Calculated properties

- half-Heusler ScRhTe: r2SCAN meta-GGA computed least direct gap slope with log volume -6.98 eV, hydrostatic bulk modulus 121 GPa
- SiP (R3m): r²SCAN+rVV10 computed least direct gap slope with log volume 2.08 eV, hydrostatic bulk modulus 27.2 GPa
- Y(IO₃)₃ (P2₁/c): r2SCAN meta-GGA computed least direct gap slope with log volume 4.08 eV, hydrostatic bulk modulus 25.8 GPa